Compound  Space group  Theory  max. phonon frequency [cm⁻¹]  ωLO,max at Γ [cm⁻¹]  DOS-weighted average phonon frequency ωav [cm⁻¹]  ΘD from the first moment of the phonon DOS [K]  Width of the largest phonon bandgap [cm⁻¹]  Vibrational zero-point energy [meV per atom]
Te2SO7  Pmn2_1  r²SCAN+rVV10  1229  1228  429  824  158  79.9